Computed values

tetragonal In4La3Ca (P4/mmm) | DFT (r2SCAN) | Re εr at 633 nm wavelength: -6.2 | imaginary part of the dielectric function at 633 nm: 24
Ni5Pd3 (P4/mmm) | DFT (r2SCAN) | Re εr at 633 nm wavelength: -15 | imaginary part of the dielectric function at 633 nm: 18
ZrNi5B2 (Immm) | DFT (r2SCAN) | Re εr at 633 nm wavelength: -7.2 | imaginary part of the dielectric function at 633 nm: 26
B2 IrTm | DFT (r2SCAN) | Re εr at 633 nm wavelength: -12 | imaginary part of the dielectric function at 633 nm: 11
monoclinic Sc6As2PSe3 (C2/m) | DFT (r2SCAN) | Re εr at 633 nm wavelength: 5.7 | imaginary part of the dielectric function at 633 nm: 5.2
monoclinic Ga3Rh2Sr4 (C2/m) | DFT (r2SCAN) | Re εr at 633 nm wavelength: -4.8 | imaginary part of the dielectric function at 633 nm: 10
hexagonal Al2Ni3Y (P6/mmm) | DFT (r2SCAN) | Re εr at 633 nm wavelength: -11 | imaginary part of the dielectric function at 633 nm: 19
hexagonal Zn6Ag2Pd (P-62m) | DFT (r2SCAN) | Re εr at 633 nm wavelength: -14 | imaginary part of the dielectric function at 633 nm: 12
SrLa2In3 (P4/mmm) | DFT (r2SCAN) | Re εr at 633 nm wavelength: -7.0 | imaginary part of the dielectric function at 633 nm: 21
cubic FeY3Ca (Pm-3m) | DFT (r2SCAN) | Re εr at 633 nm wavelength: -5.1 | imaginary part of the dielectric function at 633 nm: 18
Ag2Au (Cmcm) | DFT (r2SCAN) | Re εr at 633 nm wavelength: -16 | imaginary part of the dielectric function at 633 nm: 4.0
tetragonal Cu4Ca2As3P (P-4m2) | DFT (r2SCAN) | Re εr at 633 nm wavelength: 6.2 | imaginary part of the dielectric function at 633 nm: 4.3
Mg3CuZn2 (Cmmm) | DFT (r2SCAN) | Re εr at 633 nm wavelength: -33 | imaginary part of the dielectric function at 633 nm: 13
tetragonal CuPdTa3 (I4mm) | DFT (r2SCAN) | Re εr at 633 nm wavelength: 5.6 | imaginary part of the dielectric function at 633 nm: 24
monoclinic In3Se4 (C2/m) | r²SCAN+rVV10 | Re εr at 633 nm wavelength: 10 | imaginary part of the dielectric function at 633 nm: 4.7
orthorhombic CuPt3Sr4 (Pmm2) | DFT (r2SCAN) | Re εr at 633 nm wavelength: 2.2 | imaginary part of the dielectric function at 633 nm: 12
tetragonal Sn4Pt3RhLa2 (P-4m2) | DFT (r2SCAN) | Re εr at 633 nm wavelength: -0.82 | imaginary part of the dielectric function at 633 nm: 15
monoclinic HfScSr2As4 (P2/m) | r²SCAN+rVV10 | Re εr at 633 nm wavelength: 4.5 | imaginary part of the dielectric function at 633 nm: 9.5
orthorhombic Cu5Pd6Nb (Cmmm) | DFT (r2SCAN) | Re εr at 633 nm wavelength: -4.2 | imaginary part of the dielectric function at 633 nm: 35
tetragonal SnZn2Sc5 (I4/mcm) | DFT (r2SCAN) | Re εr at 633 nm wavelength: -1.9 | imaginary part of the dielectric function at 633 nm: 9.6
hexagonal Al5TlAc5 (P-6m2) | DFT (r2SCAN) | Re εr at 633 nm wavelength: -2.1 | imaginary part of the dielectric function at 633 nm: 28
TmAgPb (P-62m) | DFT (r2SCAN) | Re εr at 633 nm wavelength: 11 | imaginary part of the dielectric function at 633 nm: 21
cubic Cd3Ce (Fm-3m) | DFT (r2SCAN) | Re εr at 633 nm wavelength: -3.3 | imaginary part of the dielectric function at 633 nm: 19
Y2Cu2Bi (P4/mbm) | DFT (r2SCAN) | Re εr at 633 nm wavelength: 4.3 | imaginary part of the dielectric function at 633 nm: 21
cubic CuLaCaGe (F-43m) | DFT (r2SCAN) | Re εr at 633 nm wavelength: 5.0 | imaginary part of the dielectric function at 633 nm: 14
orthorhombic CuPdMg4La2 (Amm2) | DFT (r2SCAN) | Re εr at 633 nm wavelength: -10 | imaginary part of the dielectric function at 633 nm: 22
rhombohedral BeRu3U2 (R-3m) | DFT (r2SCAN) | imaginary part of the dielectric function at 633 nm: 40
tetragonal Au2Pd6Mg (P42/mnm) | DFT (r2SCAN) | Re εr at 633 nm wavelength: -9.6 | imaginary part of the dielectric function at 633 nm: 17
rhombohedral Bi6PdIr (R-3) | r²SCAN+rVV10 | Re εr at 633 nm wavelength: -17 | imaginary part of the dielectric function at 633 nm: 24
tetragonal ZnPt3Ca2Ge4 (P-4m2) | DFT (r2SCAN) | Re εr at 633 nm wavelength: -7.3 | imaginary part of the dielectric function at 633 nm: 13
tetragonal BiLaS (I4/mmm) | r²SCAN+rVV10 | Re εr at 633 nm wavelength: 3.3 | imaginary part of the dielectric function at 633 nm: 5.2
Sr2CuSbP (Cmc21) | r²SCAN+rVV10 | Re εr at 633 nm wavelength: 7.1 | imaginary part of the dielectric function at 633 nm: 4.7